crystal  space group  case  functional  remark  result  expt.
ScCuIn  P-62m  (10-10) surface, 6.3 Å film  HSE06  -  electron work function 3.9 eV  -
KAg2AuS2  C2/c  -  r²SCANh  -  calculated min. direct gap 2.399 eV  -
orthorhombic V5Pd  Cmmm  at 3 GPa  GGA-PBEsol  -  calculated band gap 0.0 eV  -
tetragonal Co2PdGeSi2  P4/mmm  at 3 GPa  r²SCAN  -  mean atomic volume 12 Å3/atom  -
ThSiO4  P21/c  -  r²SCAN  -  hole effective mass along the b axis 1.1 m_e; hole mass 17° off the bc-plane normal 5.1 m_e; m_h at 17° to [001] 5.9 m_e  -
orthorhombic YZr2Cu4Si4  Immm  -  r²SCAN  -  volume-normalised absorption cross-section of a small spherical particle in water over 400–700 nm 11 μm²/μm³; volume-normalised absorption cross-section of a small spherical particle in water over 700–1350 nm 4.4 μm²/μm³  -
CaYCu2Ga4  Amm2  (110) surface, 8.9 Å film  HSE06  doubtful: it includes the strain energy of another functional's geometry  specific surface energy 1.3 J/m^2  -
Ga5N3P2  R3m  -  GGA-PBEsol  -  lattice constant a 3.435 Å; c-axis length 42.78 Å  -
β-zirconium monosilicide  -  uniaxial [010] strain of -1.2%  GGA-PBEsol  -  average DOS within approximately ±0.2 eV of the Fermi level 0.277 states/eV per atom; strain energy 2.553 meV atom⁻¹; uniaxial stress σ (positive in tension) -3.999 GPa  -
tetragonal In2CuO4  I4/mmm  -  r²SCAN  -  average DOS within approximately ±0.2 eV of the Fermi level 0.100 states/eV per atom  -
monoclinic CsMn(PO4)2  C2/m  -  r²SCAN+U  -  EFG tensor eigenvalue V_zz for Cs -5.18 ×10²¹ V/m²; η_Q(Cs) 0.81; size of the Cs NMR quadrupolar coupling C_Q 0.429 MHz; highest pure quadrupole resonance frequency of cesium 0.086 MHz; EFG tensor eigenvalue V_zz for Mn 1.65 ×10²¹ V/m²; η_Q(Mn) 0.99  -
tetragonal Ta4AlW5  P4/mmm  -  GGA-PBEsol  -  elastic stiffness coefficient c33 414.4 GPa; elastic stiffness coefficient c44 77.30 GPa; Hill-averaged Poisson ratio 0.340; speed of sound (longitudinal, polycrystalline) 4.677 km s⁻¹; isotropic aggregate V_S 2.301 km s⁻¹; elastic Debye temperature θ_D 303.6 K  -
tetragonal Re4Al3  I4/mmm  -  r²SCAN  -  mean atomic volume 14 Å3/atom  -
Ca2Ta2O7  C2/m  Nd on Ca's site, in the growth that favours it most  r²SCAN with HSE06 band edges  -  formation energy (E_F = E_g/2) -0.84 eV  -
monoclinic Y2CoRuO6  P2_1/c  -  r²SCAN+U  -  crystallographic density D_x 6.30 g/cc  -
amorphous Co83Nb6Ta6Zr5 (at.%)  -  -  r²SCAN  a learned potential made the glass  isochoric specific heat capacity from harmonic phonons at 100 K 0.208 kJ/(kg K); isochoric specific heat capacity from harmonic phonons at 150 K 0.273 kJ/(kg K); isochoric specific heat capacity from harmonic phonons at 200 K 0.305 kJ/(kg K); isochoric specific heat capacity from harmonic phonons at 250 K 0.322 kJ/(kg K); isochoric specific heat capacity from harmonic phonons at room temperature 0.332 kJ/(kg K); isochoric specific heat capacity from harmonic phonons at 400 K 0.342 kJ/(kg K)  -
cubic Ba4LaPu3O12  Im-3m  -  r²SCAN  -  size of the spin moment per plutonium atom with spin-orbit interaction included 3.08 μB  -
tetragonal Ti2MnFeIr2Al2  P-4m2  Ir-193 Moessbauer spectrometry  r²SCAN  -  mean isomer shift δ with respect to metallic iridium 1.08 mm/s  -
natisite-type Na2TiGeO5  -  mobile holes (h⁺)  HSE06 with spin–orbit coupling  -  Seebeck coefficient at room temperature and a carrier concentration of 1e+18 cm⁻³ 678 μV K⁻¹; Seebeck coefficient at room temperature and a carrier concentration of 1e+19 cm⁻³ 480 μV K⁻¹; Seebeck coefficient at room temperature and a carrier concentration of 1e+20 cm⁻³ 282 μV K⁻¹; Seebeck coefficient at room temperature and a carrier concentration of 1e+21 cm⁻³ 93 μV K⁻¹  -
triclinic C28H22Cl4N2Pt  P-1  -  r²SCAN+rVV10  -  stiffness matrix element C45 -2.2 GPa; stiffness matrix element C46 0.8 GPa; stiffness matrix element C56 -0.7 GPa  -
tetragonal CaMg4Sn2  P4_2/mnm  -  r²SCAN  -  ε_2^inter(0.5 eV) 38; ε_2^inter(0.75 eV) 31; ε_2^inter(1 eV) 24; ε_2^inter(1.25 eV) 24; ε_2^inter(1.5 eV) 27; ε_2^inter(2 eV) 28  -
YAG (YAG)  -  Cr dopant on an Al site, 16a site at (0, 0, 0)  r²SCAN with HSE06 band edges  -  (0/-) CTL above the VBM 6.09 eV; (0/-) CTL below the CBM 0.16 eV  -
triclinic KYb(SO4)2  P-1  -  r²SCAN  -  Bader partial charge averaged over K sites 0.90 e; Bader partial charge averaged over Yb sites 2.31 e; Bader partial charge averaged over S sites 4.11 e; Bader partial charge averaged over O sites -1.43 e  -
rhombohedral Rb2LiRhF6  R-3m  -  r²SCAN  -  rubidium 4p occupation number per atom 6.0; rubidium 4p band centre (filled states only, valence band top at zero) -9.07 eV; rhodium 4d occupation number per atom 7.1; rhodium 4d band centre (filled states only, valence band top at zero) -1.89 eV; fluorine 2p occupation number per atom 5.7; fluorine 2p band centre (filled states only, valence band top at zero) -3.98 eV  -
BaCaAu2  Amm2  -  r²SCAN  -  ε_2^inter(0.5 eV) 42; ε_2^inter(0.75 eV) 36; ε_2^inter(1 eV) 25; ε_2^inter(1.25 eV) 17; ε_2^inter(1.5 eV) 11; ε_2^inter(2 eV) 6.0  -
monoclinic Cs2UB2O7  C2/c  -  r²SCAN  -  calculated SOC-corrected minimum direct gap 2.34 eV  -
Mg3ZnV8O16  C2  -  r²SCAN+U  -  zinc 3d occupation number per atom 9.9; zinc 3d band centre (filled states only, valence band top at zero) -5.99 eV; vanadium 3d occupation number per atom 3.1; vanadium 3d band centre (filled states only, valence band top at zero) -2.36 eV; oxygen 2p occupation number per atom 5.1; oxygen 2p band centre (filled states only, valence band top at zero) -4.41 eV  -
Sr4TiCoO8  Cmmm  -  vdW-DF-C09  -  average DOS within approximately ±0.4 eV of the Fermi level 0.327 states/eV per atom; spin polarization near E_F -66.53 %; maximum local spin moment 0.707 μB  -
Th3Ni5  P-62m  -  r²SCAN  -  (ρλ)_max (worst transport axis) 22.4 ×10⁻¹⁶ Ω m²  -
cubic TaCu4Au  F-43m  -  r²SCAN  -  tantalum 5d occupation number per atom 4.1; tantalum 5d band centre (filled states only, valence band top at zero) -3.13 eV; copper 3d occupation number per atom 9.7; copper 3d band centre (filled states only, valence band top at zero) -3.52 eV; gold 5d occupation number per atom 9.6; gold 5d band centre (filled states only, valence band top at zero) -5.58 eV  -
tetragonal beryllium oxide  P4_2/mnm  -  r²SCAN  -  clamped-ion permittivity ε_∞ computed with the r2SCAN functional 2.88  BeO (P63mc): electronic permittivity 2.95 (square of refractive index)
monoclinic Ba4O3F2  C2/m  -  r²SCAN  -  first moment of the normalized barium partial phonon density of states 98 cm-1; first moment of the normalized oxygen partial phonon density of states 251 cm-1; first moment of the normalized fluorine partial phonon density of states 202 cm-1  -